| crystal | space group | functional | absorption cross section per particle volume (C_abs/V) for a small sphere immersed in water, 400 to 700 nm [μm²/μm³] | absorption cross section per particle volume (C_abs/V) for a small sphere immersed in water, 700 to 1350 nm [μm²/μm³] |
|---|---|---|---|---|
| IrPdZn₅ | P4/mmm | DFT-r2SCAN | 23 | 3.8 |
| Hf₂RhZn | P4/mmm | DFT-r2SCAN | 17 | 5.7 |